Calculated properties

Ta2FeNiGe2 (space group P21/m)
functional: r2SCAN
unit cell volume: 171.0 Å³
number of formula units Z: 2

La3Al2O7 (space group I4/mmm)
functional: r2SCAN
unit cell volume (Z = 2): 287.5 Å³
volume per atom: 11.98 Å³

B2 TiCu (space group Pm-3m)
functional: PBE
unit cell volume: 29.38 Å³
number of formula units Z: 1

CaInSn (space group P63/mmc)
functional: r2SCAN
unit cell volume (Z = 2): 161.1 Å³
volume per atom: 26.86 Å³

FeRh5Ir2 (space group I4/mmm)
functional: r2SCAN
unit cell volume (Z = 2): 219.8 Å³

LiCuPo (space group F-43m)
functional: r2SCAN
unit cell volume: 249.6 Å³
number of formula units Z: 4

Hf2NbTi5Si8 (space group Pmm2)
functional: PBEsol
unit cell volume: 244.1 Å³
number of formula units Z: 1

Zr2Co3Si4 (space group Cmce)
functional: PBEsol
unit cell volume: 473.2 Å³
number of formula units Z: 4
volume per atom: 13.15 Å³

Ti4S7Te (space group R3m)
functional: HSE06
unit cell volume (hexagonal axes): 742.3 Å³
number of atoms in the cell: 36

Ca2YAu2AgIn3 (space group Amm2)
functional: r2SCAN
unit cell volume: 420.4 Å³
number of formula units Z: 2

ErZnF5 (space group C2/c)
functional: r2SCAN
unit cell volume: 397.9 Å³
number of atoms in the cell: 28
volume per atom: 14.21 Å³

BaMn(AsO4)2 (space group C2/m)
functional: r²SCAN+U
unit cell volume: 335.5 Å³
number of atoms in the cell: 24

In2AlPTe3 (space group Cm)
functional: r2SCAN
unit cell volume (14 atoms): 437.8 Å³
volume per atom: 31.27 Å³

Ta3Co3Al2 (space group R32)
functional: MACE-MPA-0 (machine-learned potential)
unit cell volume (hexagonal axes): 349.1 Å³
number of atoms in the cell: 24

CrTiAs2 (space group P-3m1)
functional: PBEsol
unit cell volume (Z = 1): 64.81 Å³
volume per atom: 16.20 Å³

Ge3TeS2 (space group P3m1)
functional: vdW-DF3-opt2
unit cell volume: 135.5 Å³
number of formula units Z: 1
volume per atom: 22.58 Å³

HfBe2 (space group P6/mmm)
functional: vdW-DF3-opt2
unit cell volume: 38.78 Å³
number of atoms in the cell: 3
volume per atom: 12.93 Å³

Ga2AlP3 (space group C222)
functional: PBEsol
unit cell volume (24 atoms): 485.6 Å³
volume per atom: 20.23 Å³

Pd(IO3)2 (palladium iodate) (space group Pbca)
functional: r²SCAN+rVV10
unit cell volume: 518.4 Å³
number of formula units Z: 4
volume per atom: 14.40 Å³

Nb4Ag3 (space group P6/mmm)
functional: r2SCAN
unit cell volume: 124.0 Å³
number of formula units Z: 1

fergusonite lanthanum niobate (space group C2/c)
functional: r2SCAN
unit cell volume (Z = 4): 335.0 Å³

Mg2CuScS4 (space group Pmm2)
functional: r2SCAN
unit cell volume: 175.1 Å³
number of formula units Z: 1

Hf5Ir3B (space group P63/mcm)
functional: r²SCAN+rVV10
unit cell volume (Z = 2): 307.4 Å³

Sc5HfAu4 (space group P4/mmm)
functional: r2SCAN
unit cell volume: 201.5 Å³
number of formula units Z: 1